Formula, Space group, System, Functional, Energy of the first O K-edge peak below the conduction band minimum (BSE) [eV], O K-edge linear dichroism [Mb]
ZrW₄O₁₂, P2₁/c, element: O, BSE on r²SCAN, -0.7, 1.71